Calculated properties

Cd$_{3}$HgSe$_{4}$ [P-43m], La atom occupying a Hg lattice site by HSE06 (remark: further charges may be stable) => E(+1/0) - E$_{VBM}$ 1.07 eV, E$_{CBM}$ - E(+1/0) 0.00 eV
In$_{2}$Zn$_{3}$Se$_{6}$ [R3], Co atom occupying a Zn lattice site by r2SCAN+rVV10 with HSE06 band edges => E(+1/0) - E$_{VBM}$ 0.03 eV, E$_{CBM}$ - E(+1/0) 1.86 eV
RbZn4(BO3)3 [P2/c], interstitial H by r2SCAN with HSE06 band edges => E(+1/-1) - E$_{VBM}$ 3.57 eV, E$_{CBM}$ - E(+1/-1) 1.20 eV
3C-SiC [F-43m], H on C's site by r2SCAN with HSE06 band edges (remark: further charges may be stable) => E(+3/+1) - E$_{VBM}$ 0.95 eV, E$_{CBM}$ - E(+3/+1) 1.28 eV, E(+1/0) - E$_{VBM}$ 2.09 eV, E$_{CBM}$ - E(+1/0) 0.14 eV
C$_{8}$H$_{12}$Br$_{2}$O$_{4}$ [P2$_{1}$/c], vacancy on the Br sublattice by r2SCAN+rVV10 with HSE06 band edges => E(+1/0) - E$_{VBM}$ 1.81 eV, E$_{CBM}$ - E(+1/0) 3.88 eV, E(0/-1) - E$_{VBM}$ 4.39 eV, E$_{CBM}$ - E(0/-1) 1.29 eV
monoclinic ZrO$_{2}$, Al atom occupying a Zr lattice site neighboring a Ge atom occupying a Zr lattice site by HSE06 (remark: the host may rearrange around Al_Zr–Ge_Zr(+1)) => E(+1/0) - E$_{VBM}$ 0.72 eV, E$_{CBM}$ - E(+1/0) 4.49 eV
Ti$_{3}$ZrPb$_{4}$O$_{12}$ [I4mm], N atom occupying an O lattice site, 8d site (0.25, 0, 0.82) by r2SCAN with HSE06 band edges => E(+1/0) - E$_{VBM}$ 0.64 eV, E$_{CBM}$ - E(+1/0) 2.69 eV, E(0/-1) - E$_{VBM}$ 0.72 eV, E$_{CBM}$ - E(0/-1) 2.60 eV
CuYBaTe$_{3}$ [Cmcm], Mg atom occupying an Y lattice site by r2SCAN+rVV10 with HSE06 band edges => E(0/-1) - E$_{VBM}$ 0.02 eV, E$_{CBM}$ - E(0/-1) 1.14 eV
zircon-type ZrSiO$_{4}$, Al atom occupying a Zr lattice site by DD-RSH-CAM (remark: further charges may be stable) => E(+1/-1) - E$_{VBM}$ 2.08 eV, E$_{CBM}$ - E(+1/-1) 5.93 eV
Mg3V2O8 [R-3m], interstitial O by r2SCAN with HSE06 band edges => E(+3/+2) - E$_{VBM}$ 0.06 eV, E$_{CBM}$ - E(+3/+2) 4.92 eV, E(+2/+1) - E$_{VBM}$ 0.59 eV, E$_{CBM}$ - E(+2/+1) 4.39 eV, E(+1/0) - E$_{VBM}$ 1.71 eV, E$_{CBM}$ - E(+1/0) 3.27 eV
NbAlSr$_{4}$O$_{8}$ [P2$_{1}$/c], Al antisite on the Nb site by r2SCAN with HSE06 band edges (remark: further charges may be stable) => E(0/-2) - E$_{VBM}$ 1.56 eV, E$_{CBM}$ - E(0/-2) 3.05 eV
Al$_{2}$Ca$_{3}$N$_{4}$ [C2/c], Al antisite on the N site, 8f site, fractional coordinates 0.12, 0.32, 0.02 by DD-RSH-CAM => E(+1/0) - E$_{VBM}$ 2.17 eV, E$_{CBM}$ - E(+1/0) 2.32 eV, E(0/-1) - E$_{VBM}$ 2.88 eV, E$_{CBM}$ - E(0/-1) 1.61 eV, E(-1/-2) - E$_{VBM}$ 3.56 eV, E$_{CBM}$ - E(-1/-2) 0.93 eV